Simulation summary

crystal, space group, theory, remark, result
gamma-GeSe, P63mc, r2SCAN+SOC, "The undoped crystal's own electrons and holes change the coefficient by 10 μV/K or more up to 10¹⁹ per cm³ at 300 K, up to 10²⁰ at 600 K and up to 10²⁰ at 900 K, and the second set's often at heavier doping and lower temperature too. Those values, of which some even have their sign reversed, hang on the gap, and on giving electrons and holes the same relaxation time. r2SCAN usually makes a gap too narrow. HSE06 gives these bands a gap of 0.21 eV", "Seebeck coefficient along a at zero doping and T = 300 K -188 μV/K; Seebeck coefficient along a at zero doping and T = 600 K -133 μV/K; Seebeck coefficient along a at zero doping and T = 900 K -115 μV/K; thermopower S (undoped, c direction, 300 K) 17 μV/K"
ScSe2, C2/m, HSE06+SOC, -, undoped Seebeck coefficient at 600 K 33 μV/K; undoped Seebeck coefficient at 900 K 0 μV/K
hexagonal GeSb2Te4, -, HSE06+SOC, -, undoped Seebeck coefficient at room temperature 40 μV/K; undoped Seebeck coefficient at 600 K 55 μV/K
ZnHfN2, I41/amd, r2SCAN+SOC, -, "Seebeck coefficient along a at zero doping and T = 900 K -93 μV/K; thermopower S (undoped, c direction, 900 K) -611 μV/K"
GeAs2, Pbam, HSE06+SOC, -, undoped Seebeck coefficient at 600 K -537 μV/K; undoped Seebeck coefficient at 900 K -360 μV/K
Sb2Se3, P21/m, r2SCAN+SOC, "The undoped crystal's own electrons and holes change the coefficient by 10 μV/K or more up to 10¹⁸ per cm³ at 600 K and up to 10¹⁹ at 900 K, and the second set's often at heavier doping and lower temperature too. Those values hang on the gap, and on giving electrons and holes the same relaxation time. r2SCAN usually makes a gap too narrow. HSE06 gives these bands a gap of 0.42 eV", "Seebeck coefficient α (undoped, direction of maximum σ, T = 600 K) 44 μV/K; intrinsic Seebeck coefficient along the second most conductive axis at room temperature 233 μV/K; intrinsic Seebeck coefficient along the second most conductive axis at 600 K 165 μV/K"
cooperite (PtS), -, HSE06+SOC, -, undoped Seebeck coefficient at 900 K -365 μV/K
IrGa2, Cmcm, HSE06+SOC, -, "thermopower S (undoped, c direction, 300 K) 3 μV/K; thermopower S (undoped, c direction, 600 K) 7 μV/K; thermopower S (undoped, c direction, 900 K) 9 μV/K"
β-LiAsSe2, -, r2SCAN+SOC, "The undoped crystal's own electrons and holes change the coefficient by 10 μV/K or more up to 10¹⁹ per cm³ at 900 K, and the second set's often at heavier doping and lower temperature too. Those values, of which some even have their sign reversed, hang on the gap, and on giving electrons and holes the same relaxation time. r2SCAN usually makes a gap too narrow. HSE06 gives these bands a gap of 1.21 eV", "Seebeck coefficient α (undoped, direction of maximum σ, T = 600 K) -562 μV/K; Seebeck coefficient α (undoped, direction of maximum σ, T = 900 K) -423 μV/K; intrinsic Seebeck coefficient along the second most conductive axis at 600 K -22 μV/K; intrinsic Seebeck coefficient along the second most conductive axis at 900 K -100 μV/K; intrinsic Seebeck coefficient along the least conductive principal axis at 600 K 414 μV/K; intrinsic Seebeck coefficient along the least conductive principal axis at 900 K 268 μV/K"
CaNiO3, P63mc, r2SCAN+U+SOC, -, undoped Seebeck coefficient at 900 K 438 μV/K
MgSnSb2, I-42d, HSE06+SOC, -, "Seebeck coefficient along a at zero doping and T = 600 K -379 μV/K; Seebeck coefficient along a at zero doping and T = 900 K -208 μV/K; thermopower S (undoped, c direction, 600 K) -306 μV/K; thermopower S (undoped, c direction, 900 K) -126 μV/K"
HgCdTeS, R3m, r2SCAN+SOC, "The undoped crystal's own electrons and holes change the coefficient by 10 μV/K or more up to 10¹⁹ per cm³ at 300 K, up to 10¹⁹ at 600 K and up to 10²⁰ at 900 K, and the second set's often at heavier doping and lower temperature too. Those values, of which some even have their sign reversed, hang on the gap, and on giving electrons and holes the same relaxation time. r2SCAN can close a real gap. HSE06 gives these bands a gap of 0.04 eV", "Seebeck coefficient along a at zero doping and T = 300 K 30 μV/K; Seebeck coefficient along a at zero doping and T = 600 K 22 μV/K; Seebeck coefficient along a at zero doping and T = 900 K 13 μV/K; thermopower S (undoped, c direction, 300 K) -59 μV/K; thermopower S (undoped, c direction, 600 K) -121 μV/K; thermopower S (undoped, c direction, 900 K) -145 μV/K"
Cu3TaTe2Se2, Cmm2, HSE06+SOC, -, "Seebeck coefficient along a at zero doping and T = 900 K 458 μV/K; thermoelectric power of the undoped crystal parallel to the b axis at 900 K 366 μV/K; thermopower S (undoped, c direction, 900 K) 377 μV/K"
BiCuOTe, P4/nmm, r2SCAN+SOC, "The undoped crystal's own electrons and holes change the coefficient by 10 μV/K or more up to 10²⁰ per cm³ at 300 K, up to 10²⁰ at 600 K and up to 10²¹ at 900 K, and the second set's often at heavier doping and lower temperature too. Those values, of which some even have their sign reversed, hang on the overlap, and on giving electrons and holes the same relaxation time. r2SCAN can close a real gap. HSE06 gives these bands a gap of 0.20 eV", undoped Seebeck coefficient at room temperature 10 μV/K; undoped Seebeck coefficient at 600 K -11 μV/K; undoped Seebeck coefficient at 900 K -21 μV/K
Zn5Te4Se, P3m1, r2SCAN+SOC, "The undoped crystal's own electrons and holes change the coefficient by 10 μV/K or more up to 10¹⁸ per cm³ at 900 K, and the second set's often at heavier doping and lower temperature too. Those values hang on the gap, and on giving electrons and holes the same relaxation time. r2SCAN usually makes a gap too narrow. HSE06 gives these bands a gap of 1.22 eV", Seebeck coefficient along a at zero doping and T = 600 K -221 μV/K; Seebeck coefficient along a at zero doping and T = 900 K -187 μV/K
HfZr2Pt4Sb4, I-42m, r2SCAN+SOC, "The undoped crystal's own electrons and holes change the coefficient by 10 μV/K or more up to 10¹⁸ per cm³ at 900 K, and the second set's often at heavier doping and lower temperature too. Those values hang on the gap, and on giving electrons and holes the same relaxation time. HSE06 gives these bands a gap of 1.15 eV", "Seebeck coefficient along a at zero doping and T = 600 K -243 μV/K; Seebeck coefficient along a at zero doping and T = 900 K -119 μV/K; thermopower S (undoped, c direction, 600 K) -28 μV/K; thermopower S (undoped, c direction, 900 K) -99 μV/K"